At the GGA-PBEsol level, a neutral Ir vacancy in L12 ScIr3 (Pm-3m) (32-atom cell, Sc-rich) shows a ΔEf of 1.5 eV.
According to r2SCAN+rVV10, the neutral vanadium vacancy in 1T-VS2 (V-rich) has a ΔEf of 4.5 eV.